First-principles data

BiLaPd<sub>6</sub> in #225 by DFT-r2SCAN → cell volume V (32 atoms) 570.2 Å³
GaBNAs in P-6m2 by PET-OMAD-S+D3(BJ) (machine-learned potential) → unit cell volume 60.40 Å³, number of atoms in the cell 4, volume per atom 15.10 Å³
gahnite (zinc aluminate) by DFT-PBEsol → volume of the unit cell 531.1 Å³, number of formula units Z 8
Cd<sub>2</sub>Se<sub>4</sub>Sn in #74 by r2SCAN+rVV10 → cell volume 740.0 Å³, number of atoms in the cell 28, volume per atom 26.43 Å³
HfS<sub>4</sub>Sn in #164 by PBE+D3(BJ) → cell volume V 132.2 Å³, number of formula units Z 1
BaCu<sub>3</sub>O<sub>4</sub> in #65 by PET-OMat-S (machine-learned potential) → cell volume (Z = 2) 248.6 Å³, volume per atom 15.54 Å³
Cu<sub>3</sub>Pt in #221 by EAM (force field) → unit cell volume 47.19 Å³, number of atoms in the cell 4
Ag<sub>2</sub>GeTe<sub>3</sub> in #44 by r2SCAN+rVV10 → cell volume V 369.5 Å³, number of atoms in the cell 12
Ba<sub>2</sub>CuO<sub>6</sub>W in #139 by DFT-r2SCAN → unit cell volume (20 atoms) 270.3 Å³, volume per atom 13.52 Å³
LaN<sub>2</sub>Zr in #123 by rMS-RPBEl → unit cell volume 60.95 Å³, number of atoms in the cell 4
CaCdHgF6 in Imm2 by DFT-r2SCAN → volume of the unit cell 244.4 Å³, number of formula units Z 2
MnZn in #221 by DFT-r2SCAN (remark: doubtful) → unit cell volume (2 atoms) 28.54 Å³